CuZn2F6 in P4_2/mnm, #136 | r2SCAN+U | volume: 11.4 Å³/atom
C13H18BrNO2 in P-1, #2 | r2SCAN+rVV10 | volume: 9.0 Å³/atom